Calculations on NaLiAg2HfS4 in P-42m (ε_biax = -1% in the (001) plane) with r2SCAN yield a perpendicular strain ε_⊥ along the (001) normal of 0.638 %.
With r2SCAN, we obtain for Tb2NiAs2 in P63/mmc a Tb-5d N(E_F) per eV per Tb atom of 0.33, a Ni-3d N(E_F) per eV per Ni atom of 0.26, an As-4s N(E_F) per eV per As atom of 0.001 and an As-4p N(E_F) per eV per As atom of 0.075.
Calculations on HfMnIr2 in Fm-3m with r2SCAN yield a D_calc of 16.17 g/cm³, an energy above the convex hull of competing phases of 29 meV atom⁻¹, a cohesive energy of 6.77 eV atom⁻¹ and a density of states at the Fermi level of 0.19 per eV per atom.
Calculations on V4MoAl in P4/mmm with MACE-MPA-0 (machine-learned potential) yield a lowest zone-centre optic mode frequency (negative when imaginary) of 89.15 cm^-1.
Calculations on RaReH9 in P63/mmc with r2SCAN yield a mean Bader atomic volume of radium of 30.1 Å3, a mean Bader atomic volume of rhenium of 13.6 Å3 and a mean Bader atomic volume of hydrogen of 8.6 Å3.
With r²SCAN-L, we obtain for Rh8Ni in I4/mmm a DOS within ~0.2 eV of E_F of 1.557 states/eV per atom.
Calculations on Mg2CdPuO6 in R3 with r2SCAN yield a net magnetization of 0.2 μB per atom.
Calculations on a disordered solid solution of Mg0.875Mn0.125Te in P63mc with r²SCAN+rVV10 yield a mixing energy of 2.9 meV atom⁻¹, an interaction parameter Ω of 0.054 eV per shared site, a D_calc of 3.90 g/cm³ and an excess volume relative to Vegard's law of 0.1 %.
With PBEsol, we obtain for Pb2MgSnTe4 in R-3m a lowest zone-centre optic mode frequency (negative when imaginary) of 40.16 cm^-1.
Calculations on Hf2NiSn3 in R-3m (on the lattice of Hf2NiAl3) with PBEsol yield a lowest zone-centre optic mode frequency (negative when imaginary) of -51.05 cm^-1.
Calculations on the FeB-type zirconium monogermanide (110) surface (6.8 Å thick layer) with r2SCAN yield a WF of 3.6 eV.
With r²SCAN+rVV10 with HSE06 band edges, we obtain for a Va_Zn center in MgZnSe2 in P3m1 a trap level E_t − E_v (-1/-2) of 1.52 eV and a trap depth E_c − E_t (-1/-2) of 1.25 eV.